DFT results

* Ba2MgB6O12 (#148), Mg_{Ba} defect, in the growth regime where the defect forms most readily: r2SCAN with HSE06 band edges midgap formation energy 2.11 eV
* BaCaO2 (#62), Ce_{Ca} defect, in the growth regime where the defect forms most readily: r2SCAN with HSE06 band edges (remark: further charges may be stable) midgap formation energy -1.54 eV
* CsPrS2 (#166), Ho_{Pr} defect, in the growth regime where the defect forms most readily: r2SCAN+rVV10 with HSE06 band edges midgap formation energy 0.16 eV
* C6H6NNaO3S (P21/c), H vacancy, site 4e at 0.14 0.08 0.8, in equilibrium with the phases into which the crystal would decompose: r2SCAN+rVV10 with HSE06 band edges (remark: further charges may be stable) midgap formation energy 0.99 eV
* Be2SnGeP4 (#82), V_{Be} defect, Wyckoff 2c, x = 0, y = 0.5, z = 0.25, in the chemical potential limit that most favors the defect: r2SCAN with HSE06 band edges (remark: further charges may be stable) midgap formation energy 2.30 eV
* MgHgS2 (#156), V_{Mg} defect, in the growth regime where the defect forms most readily: r2SCAN with HSE06 band edges (remark: further charges may be stable) midgap formation energy 1.90 eV
* monocalcium aluminate (CaAl2O4) (#11), N_{O} defect, Wyckoff position 2e (0.14, 0.25, 0.07), at the chemical potential limit most favorable to the defect: r2SCAN with HSE06 band edges (remark: further charges may be stable) midgap formation energy 1.55 eV
* GaAl2N3 (#9), V_{Al} defect, 4a site (0, 0.25, 0.5), most favorable growth conditions for the defect: r2SCAN with HSE06 band edges midgap formation energy 7.43 eV
* YPSe3S (#2), F_{S} defect, in the growth regime where the defect forms most readily: r2SCAN+rVV10 with HSE06 band edges midgap formation energy 1.40 eV
* 2H-molybdenum diselenide (#194), W_{Mo} defect, in the growth regime where the defect forms most readily: r2SCAN+rVV10 with HSE06 band edges (remark: further charges may be stable) midgap formation energy 0.01 eV
* Sr2BiScO6 (#14), Sc_{Bi} defect, in the growth regime where the defect forms most readily: r2SCAN with HSE06 band edges midgap formation energy 1.03 eV
* CaZn2Sb2 (#164), Sb_{i} defect, in the growth regime where the defect forms most readily: r2SCAN+rVV10 with HSE06 band edges (remark: further charges may be stable) midgap formation energy 2.55 eV